Calculated properties

B2 BeCo
functional: DFT (r2SCAN)
reflectance at a wavelength of 58.4 nm from time-dependent density functional theory: 17.0 %
reflectance at a wavelength of 30.4 nm from time-dependent density functional theory: 0.89 %
attenuation length at a wavelength of 58.4 nm from time-dependent DFT: 6.8 nm
attenuation length at a wavelength of 30.4 nm from time-dependent DFT: 23.8 nm

TcIr4PtBe4 (P4/mmm)
functional: DFT (r2SCAN)
reflectance at a wavelength of 58.4 nm from time-dependent density functional theory: 30.9 %
reflectance at a wavelength of 30.4 nm from time-dependent density functional theory: 1.53 %
attenuation length at a wavelength of 58.4 nm from time-dependent DFT: 4.9 nm
attenuation length at a wavelength of 30.4 nm from time-dependent DFT: 16.9 nm

Ir3PtTc2 (Amm2)
functional: DFT (r2SCAN)
reflectance at a wavelength of 58.4 nm from time-dependent density functional theory: 34.7 %
reflectance at a wavelength of 30.4 nm from time-dependent density functional theory: 1.36 %
attenuation length at a wavelength of 58.4 nm from time-dependent DFT: 3.5 nm
attenuation length at a wavelength of 30.4 nm from time-dependent DFT: 13.6 nm

Mo2BC (Cmcm)
functional: DFT (r2SCAN)
reflectance at a wavelength of 58.4 nm from time-dependent density functional theory: 34.8 %
reflectance at a wavelength of 30.4 nm from time-dependent density functional theory: 2.22 %
attenuation length at a wavelength of 58.4 nm from time-dependent DFT: 5.4 nm
attenuation length at a wavelength of 30.4 nm from time-dependent DFT: 8.2 nm